Computed values

1. tetragonal intermetallic Mn3Pd4In in I4/mmm, external pressure of 2 GPa: DFT-PBEsol (remark: not the ground state) change in volume -1.329 %
2. rhombohedral AsCl3 in R-3, external pressure of 4 GPa: HSE06+D3 change in volume -30.15 %